Calculated properties

Q: What does PET-MAD-S 1.6 (machine-learned potential) give for rhombohedral Ga3AlN4 (R-3m)?
A: The cell volume V (hexagonal axes) is 217.9 Å³ and the number of formula units Z is 3.